compound	symmetry	system	method	surface energy [J/m2]
WPt5	Cmmm	(100) surface, 7.8 Å film	PBEsol	2.45